Calculated properties

Formula  Symmetry  Functional  Result
CeNaSe2  R-3m, No. 166  r2SCAN  cell volume V (hexagonal axes) 335.5 Å³; number of atoms in the cell 12
ThRu3Si2  P6/mmm  r2SCAN  cell volume V (Z = 1) 98.16 Å³; volume per atom 16.36 Å³
NiO  P4/nmm, No. 129  LDA  cell volume V 37.48 Å³; number of formula units Z 2
La2LuNi2  Cmmm  BEEF-vdW  cell volume V 249.1 Å³; number of atoms in the cell 10